La2AuIn2 in C2/m; r²SCAN; bulk modulus K: 60 GPa
C3H6BrLiN2 in P21/c; r²SCAN+rVV10; 4p orbital population per Br atom (occupied states): 5.8; bromine 4p band centre (filled states only, valence band top at zero): -0.89 eV